Calculated properties

Formula & Symmetry & Functional & Result & experiment \\
\hline
MgNi2RhN & P4/mmm & DFT (r2SCAN) & R at λ = 450 nm 38 %; R at λ = 550 nm 44 %; R at λ = 633 nm 48 %; R at λ = 650 nm 49 % & - \\
CuAl & C2/m & DFT (r2SCAN) & shear modulus G 57.7 GPa; modulus of elasticity in tension 151 GPa; transverse contraction ratio 0.31; D_calc 5.74 g/cc; bulk modulus B 131 GPa; universal elastic anisotropy (A_U) 0.60 & CuAl (body-centred orthorhombic): Young's modulus = 138 GPa; CuAl (η, C2/m): density = 5.31 g/cm³ \\